Computed values

Q: What does r2SCAN+rVV10 with HSE06 band edges give for the Au(001)–YOF(0001) (rhombohedral oxyfluoride type) interface?
A: The n-type barrier height is 3.99 eV.

Task: estimate the DFT (r2SCAN) result for Co4Ni8CuZn3 (Pm-3m).
Answer: formation enthalpy -0.01 eV atom⁻¹

Task: estimate the r2SCAN+rVV10 result for Co2GeTe5 (P2/m).
Answer: average volume per atom 24.4 A^3/atom

Q: What does DFT (r2SCAN) give for NaZnPOS3 (P1)?
A: The calculated band gap is 3.62 eV.

Q: What does r2SCAN+U give for W17O47 (P2/m)?
A: The W 5d projected DOS at the Fermi level (states/eV per W atom) is 0.18 and the O 2p projected DOS at the Fermi level (states/eV per O atom) is 0.018.

Q: What does DFT (r2SCAN) give for Fe2Pd8Sn (C2/m)?
A: The V_zz(Fe) is -1.39 ×10²¹ V/m², the EFG asymmetry parameter η at the Fe site is 0.11, the V_zz(Sn) is -7.67 ×10²¹ V/m² and the EFG asymmetry parameter η at the Sn site is 0.12.

Task: estimate the DFT (PBEsol) result for Hg4Ag (I4/m).
Answer: DOS near E_F (about ±0.2 eV) 0.306 states/eV per atom

Q: What does hybrid DFT (HSE06) give for Nb5Co4CuAl2Ge3 (I-4m2)?
A: The calculated band gap is 0.16 eV.